DFT results

rock-salt BaSe [Fm-3m]
functional: DFT (PBEsol)
mean linear thermal expansion coefficient at 300 K: 13.93 10⁻⁶/K
mean Grüneisen parameter at 300 K: 1.459
heat capacity at constant pressure at 300 K: 49.84 J/(mol K)
entropy at 298.15 K: 91.42 J/(mol K)
experiment: standard entropy 90.8 J/(mol K) (B1, 298.15 K)

rock salt MgO, at 3 GPa
functional: PET-OMAD-S (machine-learned potential)
mean linear thermal expansion coefficient at 300 K: 8.942 10⁻⁶/K
mean Grüneisen parameter at 300 K: 1.394
heat capacity at constant pressure at 300 K: 37.20 J/(mol K)
entropy at 298.15 K: 26.76 J/(mol K)
experiment: MgO (Fm-3m) at ambient pressure: linear thermal expansion coefficient 13.5 10⁻⁶/K (average), standard entropy 6.4 cal/(mol K) (298 K, low-temperature heat capacity); MgO (periclase, Fm-3m) at ambient pressure: heat capacity 37.2 J/(mol K) (298 K); MgO (rock salt, Fm-3m) at ambient pressure: Grüneisen parameter 1.5